Calculated properties

Calculations on MgCd2S3 (space group Imm2) with r²SCAN+rVV10 yield a total spin moment of 0.00 μB per formula unit.